Within DFT-PBEsol, ZrSi (Cmmm) is found to have a unit-cell volume (Z = 2) of 70.08 Å³. NiSbTe (P213) was studied in SevenNet-0 (machine-learned potential), where its unit-cell volume equals 258.2 Å³, its number of atoms in the cell equals 12 and its volume per atom equals 21.52 Å³. Within DFT (LDA), ZnSe is found to have a unit-cell volume of 172.3 Å³ and a number of formula units Z of 4. Within DFT-r2SCAN, orthorhombic CoRh₂ (Immm) is found to have a unit-cell volume of 79.20 Å³ and a number of formula units Z of 2. orthorhombic NbMoSe₄ (Amm2) was studied in r²SCAN+D3(BJ), where its unit-cell volume equals 255.4 Å³, its number of formula units Z equals 2 and its volume per atom equals 21.28 Å³. Within DFT-r2SCAN, HfPd2In (P4/mmm) is found to have a unit-cell volume (Z = 1) of 72.39 Å³. Within PBE+D3(BJ), Bi2Te3 (R-3m) is found to have a unit-cell volume (hexagonal axes, 15 atoms) of 501.4 Å³ and a volume per atom of 33.42 Å³. monoclinic BaWAs₃ (C2/m) was studied in DFT-PBEsol, where its unit-cell volume (Z = 4) equals 560.9 Å³ and its volume per atom equals 28.04 Å³. Within DFT-HSE06, rhombohedral Hg₂AlBiO₆ (R3) is found to have a unit-cell volume (hexagonal axes, Z = 3) of 388.6 Å³ and a volume per atom of 12.95 Å³. Within DFT-PBEsol, monoclinic AgMnO₂ (C2/m) (remark: not the ground state) is found to have a unit-cell volume of 97.55 Å³ and a number of atoms in the cell of 8. Within DFT-r2SCAN, cubic TiVNiZn (F-43m) is found to have a unit-cell volume of 215.8 Å³, a number of formula units Z of 4 and a volume per atom of 13.49 Å³. Ti3Sb4O12 (Ccc2) was studied in DFT-HSE06, where its unit-cell volume (76 atoms) equals 1042 Å³.